First-principles data

GaBP$_{2}$ (space group P-4m2) was studied in PET-MAD-S 1.6 (machine-learned potential), where its elastic tensor component C$_{44}$ equals 104.8 GPa, its Poisson's ratio (Hill) equals 0.207, its hardness (Vickers, empirical estimate) equals 12.86 GPa, its aggregate compressional wave velocity V$_{P}$ equals 7.799 km s⁻¹, its transverse acoustic velocity v$_{T}$ in polycrystalline form equals 4.738 km s⁻¹ and its θ$_{D}$ from elastic constants equals 623.9 K. Within optB88-vdW, Na (space group Im-3m) is found to have an elastic tensor component C$_{44}$ of 7.03 GPa and a Poisson's ratio (Hill) of 0.308. As measured, Na (Im-3m) has a C44 of 4.26 GPa (bcc, single crystal) and a Poisson's ratio of 0.32 (bcc, polycrystal, derived from measured elastic moduli). B2 RuTi (space group Pm-3m) was studied in GGA-PBEsol, where its elastic tensor component C$_{44}$ equals 93.66 GPa, its Poisson's ratio (Hill) equals 0.286, its aggregate compressional wave velocity V$_{P}$ equals 6.672 km s⁻¹, its transverse acoustic velocity v$_{T}$ in polycrystalline form equals 3.651 km s⁻¹ and its θ$_{D}$ from elastic constants equals 501.6 K. Within PET-OMAD-S (machine-learned potential), chalcopyrite CuAlTe$_{2}$ is found to have an elastic tensor component C$_{44}$ of 29.89 GPa, a maximum zone-centre vibrational frequency of the computational cell of 310.7 cm-1, a Poisson's ratio (Hill) of 0.333, an aggregate compressional wave velocity V$_{P}$ of 3.987 km s⁻¹, a transverse acoustic velocity v$_{T}$ in polycrystalline form of 1.997 km s⁻¹ and a θ$_{D}$ from elastic constants of 222.4 K. Experiment gives it a Debye temperature of 303 K (chalcopyrite). Within PET-MAD-S 1.6 (machine-learned potential), Ti$_{2}$CuAl (space group I4/mmm) is found to have an elastic tensor component C$_{44}$ of 100.8 GPa, a Poisson's ratio (Hill) of 0.299, an aggregate compressional wave velocity V$_{P}$ of 6.084 km s⁻¹, a transverse acoustic velocity v$_{T}$ in polycrystalline form of 3.258 km s⁻¹ and a θ$_{D}$ from elastic constants of 440.7 K. Within PET-OMAD-S (machine-learned potential), HgZnSeTe (space group R3m) is found to have an elastic tensor component C$_{44}$ of 15.33 GPa, a Poisson's ratio (Hill) of 0.348, an aggregate compressional wave velocity V$_{P}$ of 3.146 km s⁻¹, a transverse acoustic velocity v$_{T}$ in polycrystalline form of 1.519 km s⁻¹ and a θ$_{D}$ from elastic constants of 166.8 K. MoSeTe (space group R3m) was studied in PET-OMat-S+D3(BJ) (machine-learned potential), where its elastic tensor component C$_{44}$ equals 19.48 GPa and its Poisson's ratio (Hill) equals 0.223. Within PET-OMAD-S (machine-learned potential), NaNbS$_{2}$ (space group P6$_{3}$/mmc) is found to have an elastic tensor component C$_{44}$ of 42.08 GPa, a Poisson's ratio (Hill) of 0.246, an aggregate compressional wave velocity V$_{P}$ of 5.733 km s⁻¹, a transverse acoustic velocity v$_{T}$ in polycrystalline form of 3.329 km s⁻¹ and a θ$_{D}$ from elastic constants of 423.3 K. Ba$_{2}$CuO$_{2}$Cl (space group R-3m) was studied in PET-OMAD-S (machine-learned potential), where its elastic tensor component C$_{44}$ equals 11.52 GPa, its Poisson's ratio (Hill) equals 0.360, its aggregate compressional wave velocity V$_{P}$ equals 3.670 km s⁻¹, its transverse acoustic velocity v$_{T}$ in polycrystalline form equals 1.716 km s⁻¹ and its θ$_{D}$ from elastic constants equals 198.1 K. AuAgIn (space group F-43m) was studied in GGA-PBEsol, where its elastic tensor component C$_{44}$ equals 1.89 GPa, its directionally averaged bare plasma frequency equals 8.060 eV, its direction-averaged ρλ equals 9.165 10⁻¹⁶ Ω m², its Poisson's ratio (Hill) equals 0.491, its aggregate compressional wave velocity V$_{P}$ equals 2.905 km s⁻¹ and its transverse acoustic velocity v$_{T}$ in polycrystalline form equals 0.395 km s⁻¹. α-MoB2 (space group P6/mmm) (at 15 GPa) was studied in PET-OMAD-S (machine-learned potential), where its elastic tensor component C$_{44}$ equals 201.0 GPa, its Poisson's ratio (Hill) equals 0.243, its aggregate compressional wave velocity V$_{P}$ equals 8.784 km s⁻¹, its transverse acoustic velocity v$_{T}$ in polycrystalline form equals 5.121 km s⁻¹ and its θ$_{D}$ from elastic constants equals 839.6 K. In the lab, MoB2 (phase not stated) at ambient pressure shows a Debye temperature of 534 K (calorimetric, low temperature, acoustic modes only convention, low-temperature heat capacity). Within GGA-PBE, MgGeN2 (space group R3m) is found to have an elastic tensor component C$_{44}$ of 53.16 GPa.